Computed values

Substitutional Co on the Sr site (Co_Sr) in Sr3BN3 in P4/mmm (Wyckoff 1a (0, 0, 0), at the chemical potential limit that most favors the defect) was studied in r²SCAN with HSE06 band edges, where its energy of formation for net charge +3 with the electron chemical potential at the VBM equals 2.09 eV, its energy of formation for net charge +2 with the electron chemical potential at the VBM equals 2.62 eV, its energy of formation for net charge +1 with the electron chemical potential at the VBM equals 2.35 eV, its energy of formation for net charge 0 with the electron chemical potential at the VBM equals 2.32 eV, its energy of formation for net charge -1 with the electron chemical potential at the VBM equals 3.46 eV and its energy of formation for net charge -2 with the electron chemical potential at the VBM equals 5.50 eV. Within r²SCAN with HSE06 band edges, substitutional N on the O site (N_O) in Ba2Ti4O9F2 in C2/m (4i site at (0.35, 0, 0.44), under the growth conditions most favorable for the defect) is found to have an energy of formation for net charge +1 with the electron chemical potential at the VBM of 1.54 eV, an energy of formation for net charge 0 with the electron chemical potential at the VBM of 2.25 eV and an energy of formation for net charge -1 with the electron chemical potential at the VBM of 4.21 eV.